DFT results

Crystal & Symmetry & Theory & La 5d projected DOS at the Fermi level (states/eV per La atom) & La 4f projected DOS at the Fermi level (states/eV per La atom) & Sn 5s projected DOS at the Fermi level (states/eV per Sn atom) & Sn 5p projected DOS at the Fermi level (states/eV per Sn atom) & S 3p projected DOS at the Fermi level (states/eV per S atom) \\
\hline
orthorhombic La6S4Sn & Cmcm & r2SCAN+rVV10 & 0.86 & 0.15 & 0.006 & 0.13 & 0.064 \\